DFT results

crystal  symmetry  system  functional  result
Mn3Si  Pmmn  (010) surface, ending in half a plane of MnSi over 2 Mn  r²SCAN  vertical relaxation of surface silicon (negative towards the centre of the slab) -0.01 Å; vertical relaxation of surface manganese (negative towards the centre of the slab) 0.14 Å
BaAlF5  P212121  (110) surface, ending in half a plane of F over F  r²SCAN  vertical relaxation of surface fluorine (negative towards the centre of the slab) -0.19 Å
PtHo3  No. 62  (0 0 1)-oriented surface, Pt termination above Ho  r²SCAN  vertical relaxation of surface platinum (negative towards the centre of the slab) -0.61 Å
Mo5Cu4O17  No. 2  (0 0 1)-oriented surface, Cu termination above O, a half-occupied layer of O and O  r²SCAN  vertical relaxation of surface copper (negative towards the centre of the slab) -0.51 Å
defect-spinel aluminum sulfide  -  (1 1 2)-oriented surface, a half-occupied layer of AlS2 termination above AlS2 and S  r²SCAN  vertical relaxation of surface aluminum (negative towards the centre of the slab) -0.45 Å
Ir3MnLa2  No. 166  (10-11)-oriented surface, a half-occupied layer of Ir termination above La  r²SCAN  vertical relaxation of surface iridium (negative towards the centre of the slab) -0.22 Å
GaY2Te  No. 63  (0 1 0)-oriented surface, Te termination above Y  r2SCAN+rVV10  vertical relaxation of surface tellurium (negative towards the centre of the slab) 0.10 Å
Cu5La5O13  No. 83  (1 1 0)-oriented surface, a half-occupied layer of LaCuO termination above O  r²SCAN  vertical relaxation of surface lanthanum (negative towards the centre of the slab) -0.51 Å; vertical relaxation of surface copper (negative towards the centre of the slab) 0.20 Å; vertical relaxation of surface oxygen (negative towards the centre of the slab) 0.78 Å
Ca2Sr2SbAsO  No. 107  (1 1 0)-oriented surface, a half-occupied layer of Ca termination above Sr2SbAsO  r2SCAN+rVV10  vertical relaxation of surface calcium (negative towards the centre of the slab) -0.36 Å
Cs3W2Cl9  P63/mmc  (0001) surface, ending in Cs over 3 Cl  r2SCAN+U+rVV10  vertical relaxation of surface cesium (negative towards the centre of the slab) -0.12 Å
alpha-magnesium pyrovanadate  -  (1 0 -1)-oriented surface, O termination above O, O and MgV  r²SCAN  vertical relaxation of surface oxygen (negative towards the centre of the slab) 0.22 Å
Th2Au  I4/mcm  (101) surface, ending in Th over Au  r²SCAN  vertical relaxation of surface thorium (negative towards the centre of the slab) -0.19 Å
AlY2  No. 62  (0 0 1)-oriented surface, Y termination above Al  r²SCAN  vertical relaxation of surface yttrium (negative towards the centre of the slab) -0.07 Å
antimony trisulfide (Sb2S3)  No. 12  (0 0 1)-oriented surface, S termination above Sb  r2SCAN+rVV10  vertical relaxation of surface sulfur (negative towards the centre of the slab) 0.01 Å
GaZr  No. 141  (0 0 1)-oriented surface, Zr termination above Ga  r²SCAN  vertical relaxation of surface zirconium (negative towards the centre of the slab) -0.22 Å
Re3S4Br  No. 14  (0 1 1)-oriented surface, Br termination above S  r²SCAN  vertical relaxation of surface bromine (negative towards the centre of the slab) 0.02 Å
VMn2SbO6  No. 14  (1 0 -1)-oriented surface, a half-occupied layer of O termination above a half-occupied layer of O and O  r2SCAN+U  vertical relaxation of surface oxygen (negative towards the centre of the slab) -0.24 Å
Ca6Sb3P  No. 14  (1 0 -1)-oriented surface, Ca termination above Ca and Ca  r2SCAN+rVV10  vertical relaxation of surface calcium (negative towards the centre of the slab) -0.40 Å
InSiTe3  No. 162  (10-13)-oriented surface, Te termination above Te, SiTe, In, Te and Te  r2SCAN+rVV10  vertical relaxation of surface tellurium (negative towards the centre of the slab) -0.14 Å
Cr5Se8  No. 12  (1 0 0)-oriented surface, a half-occupied layer of Cr termination above Se  r²SCAN  vertical relaxation of surface chromium (negative towards the centre of the slab) -0.49 Å
Nb3SnS6  No. 182  (0001)-oriented surface, a half-occupied layer of Sn termination above 3 S  r²SCAN  vertical relaxation of surface tin (negative towards the centre of the slab) -0.42 Å
SnMnGeO6  No. 102  (1 1 0)-oriented surface, 2 O termination above O  r2SCAN+U  vertical relaxation of surface oxygen (negative towards the centre of the slab) 0.03 Å
SrLaCoO4  I4mm  (110) surface, ending in half a plane of O over SrLaCoO2  r2SCAN+U  vertical relaxation of surface oxygen (negative towards the centre of the slab) -0.25 Å
Sb8Te3  R-3m  (01-15) surface, ending in Sb over Te  r2SCAN+rVV10  vertical relaxation of surface antimony (negative towards the centre of the slab) -0.30 Å